With r2SCAN+rVV10, we obtain for ZnC₂H₅Cl (#31) a heat of formation of -0.31 eV atom⁻¹.